{"formula": "PtGaO₄", "sg": "#109", "case": "at a temperature of 300 K", "xc": "DFT (r2SCAN)", "median free path of the heat carriers [nm]": 73, "median group velocity vg of the heat carriers [km s⁻¹]": 3.3, "median τ of heat-carrying phonons [ps]": 18}
{"formula": "Nd₂WO₆", "sg": "#19", "case": "at a temperature of 300 K", "xc": "DFT (r2SCAN)", "median free path of the heat carriers [nm]": 53, "median group velocity vg of the heat carriers [km s⁻¹]": 2.4, "median τ of heat-carrying phonons [ps]": 17}
{"formula": "CsGa₃", "sg": "#119", "case": "at a temperature of 600 K", "xc": "DFT (r2SCAN)", "median free path of the heat carriers [nm]": 14, "median group velocity vg of the heat carriers [km s⁻¹]": 2.0, "median τ of heat-carrying phonons [ps]": 6.3}
{"formula": "Tl₂Te₃O₇", "sg": "#2", "case": "at a temperature of 300 K", "xc": "DFT (r2SCAN)", "median free path of the heat carriers [nm]": 1.5, "median group velocity vg of the heat carriers [km s⁻¹]": 1.2, "median τ of heat-carrying phonons [ps]": 2.1}
{"formula": "Ag2Ga2SeS3", "sg": "C2", "case": "at 300 K", "xc": "DFT (r2SCAN)", "median free path of the heat carriers [nm]": 7.8, "median group velocity vg of the heat carriers [km s⁻¹]": 1.6, "median τ of heat-carrying phonons [ps]": 5.5}
{"formula": "SrRuN₃", "sg": "#10", "case": "at a temperature of 300 K", "xc": "DFT (r2SCAN)", "median free path of the heat carriers [nm]": 17, "median group velocity vg of the heat carriers [km s⁻¹]": 2.6, "median τ of heat-carrying phonons [ps]": 5.9}
{"formula": "sanbornite (BaSi₂O₅)", "case": "at a temperature of 300 K", "xc": "DFT (r2SCAN)", "median free path of the heat carriers [nm]": 4.1, "median group velocity vg of the heat carriers [km s⁻¹]": 2.4, "median τ of heat-carrying phonons [ps]": 2.3}
{"formula": "Mg₂Mn(PO₄)₂", "sg": "#14", "case": "at a temperature of 300 K", "xc": "r2SCAN+U", "median free path of the heat carriers [nm]": 26, "median group velocity vg of the heat carriers [km s⁻¹]": 3.4, "median τ of heat-carrying phonons [ps]": 7.3}
{"formula": "LaUO₂Cl₂", "sg": "#99", "case": "at a temperature of 600 K", "xc": "r2SCAN+U", "median free path of the heat carriers [nm]": 3.9, "median group velocity vg of the heat carriers [km s⁻¹]": 2.2, "median τ of heat-carrying phonons [ps]": 2.1}
{"formula": "Zn₄Te₃Se", "sg": "#215", "case": "at a temperature of 600 K", "xc": "r2SCAN+rVV10", "median free path of the heat carriers [nm]": 95, "median group velocity vg of the heat carriers [km s⁻¹]": 2.1, "median τ of heat-carrying phonons [ps]": 47}
{"formula": "SrGeWO6", "sg": "P312", "case": "at 300 K", "xc": "DFT (r2SCAN)", "median free path of the heat carriers [nm]": 19, "median group velocity vg of the heat carriers [km s⁻¹]": 2.6, "median τ of heat-carrying phonons [ps]": 7.5}
{"formula": "RuTe2", "sg": "Pa-3", "case": "at 600 K", "xc": "DFT (r2SCAN)", "median free path of the heat carriers [nm]": 28, "median group velocity vg of the heat carriers [km s⁻¹]": 2.5, "median τ of heat-carrying phonons [ps]": 11}
{"formula": "Zn2NiSeO6", "sg": "C2/c", "case": "at 300 K", "xc": "r2SCAN+U", "median free path of the heat carriers [nm]": 120, "median group velocity vg of the heat carriers [km s⁻¹]": 3.4, "median τ of heat-carrying phonons [ps]": 26}
{"formula": "AgBi₂RuO₈", "sg": "#65", "case": "at a temperature of 600 K", "xc": "DFT (r2SCAN)", "median free path of the heat carriers [nm]": 12, "median group velocity vg of the heat carriers [km s⁻¹]": 2.6, "median τ of heat-carrying phonons [ps]": 4.0}
{"formula": "Fe₃TeO₈", "sg": "#3", "case": "at a temperature of 300 K", "xc": "r2SCAN+U", "median free path of the heat carriers [nm]": 51, "median group velocity vg of the heat carriers [km s⁻¹]": 3.7, "median τ of heat-carrying phonons [ps]": 11}
{"formula": "SrMn2AsP", "sg": "I4mm", "case": "at 300 K", "xc": "DFT (r2SCAN)", "median free path of the heat carriers [nm]": 16, "median group velocity vg of the heat carriers [km s⁻¹]": 2.2, "median τ of heat-carrying phonons [ps]": 7.2}
{"formula": "In₃PS₃", "sg": "#31", "case": "at a temperature of 600 K", "xc": "r2SCAN+rVV10", "median free path of the heat carriers [nm]": 11, "median group velocity vg of the heat carriers [km s⁻¹]": 1.6, "median τ of heat-carrying phonons [ps]": 7.2}
{"formula": "Cs4KLiGa2F12", "sg": "R-3m", "case": "at 300 K", "xc": "DFT (r2SCAN)", "median free path of the heat carriers [nm]": 11, "median group velocity vg of the heat carriers [km s⁻¹]": 1.8, "median τ of heat-carrying phonons [ps]": 6.0}
{"formula": "Dy₂HfS₅", "sg": "#62", "case": "at a temperature of 300 K", "xc": "DFT (r2SCAN)", "median free path of the heat carriers [nm]": 44, "median group velocity vg of the heat carriers [km s⁻¹]": 2.4, "median τ of heat-carrying phonons [ps]": 17}
{"formula": "Sc₂TeSe₂", "sg": "#71", "case": "at a temperature of 600 K", "xc": "r2SCAN+rVV10", "median free path of the heat carriers [nm]": 12, "median group velocity vg of the heat carriers [km s⁻¹]": 2.3, "median τ of heat-carrying phonons [ps]": 5.4}
{"formula": "tetragonal rutile SnO₂", "case": "at a temperature of 300 K", "xc": "DFT (r2SCAN)", "median free path of the heat carriers [nm]": 79, "median group velocity vg of the heat carriers [km s⁻¹]": 3.8, "median τ of heat-carrying phonons [ps]": 19}
{"formula": "CoPtF₆", "sg": "#163", "case": "at a temperature of 300 K", "xc": "r2SCAN+U", "median free path of the heat carriers [nm]": 27, "median group velocity vg of the heat carriers [km s⁻¹]": 2.2, "median τ of heat-carrying phonons [ps]": 11}
{"formula": "AlPoBr", "sg": "P21/c", "case": "at 600 K", "xc": "r2SCAN+rVV10", "median free path of the heat carriers [nm]": 7.0, "median group velocity vg of the heat carriers [km s⁻¹]": 1.3, "median τ of heat-carrying phonons [ps]": 4.9}
{"formula": "SrRuTeO6", "sg": "P312", "case": "at 300 K", "xc": "DFT (r2SCAN)", "median free path of the heat carriers [nm]": 28, "median group velocity vg of the heat carriers [km s⁻¹]": 2.8, "median τ of heat-carrying phonons [ps]": 8.7}